DFT results

| compound | space group | functional | effective mass of electrons [m₀] |
|---|---|---|---|
| CaBi2ZrO6 | R3 | r2SCAN | 0.90 |